DFT results

| Crystal | Symmetry | Case | Method | Largest screened d-shell local moment in the paramagnetic phase [μB] | Largest instantaneous d-shell moment m_inst [μB] |
|---|---|---|---|---|---|
| monoclinic LaO4V | - | S-on-O substitution (site 2 of 4), sublattice concentration 1/16 | PBEsol+DMFT | 0.000 | 1.526 |
| hexagonal Co6IrNi | #187 | - | PBEsol+DMFT | 0.742 | 1.618 |